{"compound": "Al₂Ga₂Mn₃O₁₂Y", "space_group": "C2/m, no. 12", "method": "DFT-PBEsol", "remark": "not the ground state", "unit cell volume (40 atoms) [Å³]": 381.7, "volume per atom [Å³]": 9.544}
{"compound": "Hg2AuGaTe4", "space_group": "I-42m", "method": "r²SCAN+rVV10", "unit cell volume (16 atoms) [Å³]": 513.0, "volume per atom [Å³]": 32.06}
{"compound": "AgH₆IrK₂", "space_group": "P3̄m1, no. 164", "method": "DFT-r2SCAN", "unit cell volume [Å³]": 151.6, "number of atoms in the cell": 10, "volume per atom [Å³]": 15.16}
{"compound": "HfSi", "space_group": "Cmmm, no. 65", "method": "optB88-vdW", "unit cell volume [Å³]": 71.42, "number of formula units Z": 2, "volume per atom [Å³]": 17.86}
{"compound": "AgAuCaCdMg", "space_group": "C222₁, no. 20", "method": "DFT-r2SCAN", "unit cell volume (20 atoms) [Å³]": 455.7}
{"compound": "Ru", "space_group": "Fm-3m", "method": "MACE-MPA-0 (machine-learned potential)", "unit cell volume [Å³]": 56.14, "number of atoms in the cell": 4, "volume per atom [Å³]": 14.03}
{"compound": "ordered Sn₃.₅Ge₁.₅Pb", "space_group": "P3m1, no. 156", "method": "DFT-HSE06", "unit cell volume (12 atoms) [Å³]": 395.7}
{"compound": "C₃Si₂Sn", "space_group": "I4̄m2, no. 119", "method": "DFT-PBE", "unit cell volume [Å³]": 147.4, "number of atoms in the cell": 12}